## sulvanite Cu3NbTe4
r2SCAN+rVV10, quasi-harmonic to first order, at constant pressure, with the electrons' part, if any results
heat capacity at constant pressure at 300 K by r2SCAN: 192.8 J/(mol K)

## rhombohedral Ca3ZnAl6O13 (No. 160)
r2SCAN, quasi-harmonic to first order, at constant pressure, with the electrons' part, if any results
heat capacity at constant pressure at 300 K by r2SCAN: 400 J/(mol K)

## hexagonal Hf2BeGeTe (No. 187)
r2SCAN+rVV10, quasi-harmonic to first order, at constant pressure, with the electrons' part, if any results
heat capacity at constant pressure at 300 K by r2SCAN: 112.0 J/(mol K)

## rock salt KF
r2SCAN, quasi-harmonic to first order, at constant pressure, with the electrons' part, if any results
heat capacity at constant pressure at 300 K by r2SCAN: 49.2 J/(mol K)
experiment: heat capacity 11.73 cal/(mol K) (298 K)

## hexagonal PdHg (No. 194)
r2SCAN, quasi-harmonic to first order, at constant pressure, with the electrons' part, if any results
heat capacity at constant pressure at 300 K by r2SCAN: 51.8 J/(mol K)

## trigonal MnCoGa (No. 156)
r2SCAN, quasi-harmonic to first order, at constant pressure, with the electrons' part, if any results
heat capacity at constant pressure at 300 K by r2SCAN: 72.0 J/(mol K)

## tetragonal Cu3Ge (No. 139)
r2SCAN, quasi-harmonic to first order, at constant pressure, with the electrons' part, if any results
heat capacity at constant pressure at 300 K by r2SCAN: 100.4 J/(mol K)

## monoclinic Y2B5 (No. 14)
r2SCAN, quasi-harmonic to first order, at constant pressure, with the electrons' part, if any results
heat capacity at constant pressure at 300 K by r2SCAN: 112.7 J/(mol K)

## KEuMo2O8 (P-1)
r2SCAN, quasi-harmonic to first order, at constant pressure, with the electrons' part, if any results
heat capacity at constant pressure at 300 K by r2SCAN: 234 J/(mol K)

## hexagonal LiTa3B8 (No. 191)
r2SCAN, quasi-harmonic to first order, at constant pressure, with the electrons' part, if any results
heat capacity at constant pressure at 300 K by r2SCAN: 197 J/(mol K)

## triclinic Na19Sm13Bi8O40 (No. 1)
r2SCAN+rVV10, quasi-harmonic to first order, at constant pressure, with the electrons' part, if any results
heat capacity at constant pressure at 300 K by r2SCAN: 1720 J/(mol K)

## tetragonal PbCeN (No. 129)
r2SCAN, quasi-harmonic to first order, at constant pressure, with the electrons' part, if any results
heat capacity at constant pressure at 300 K by r2SCAN: 69.9 J/(mol K)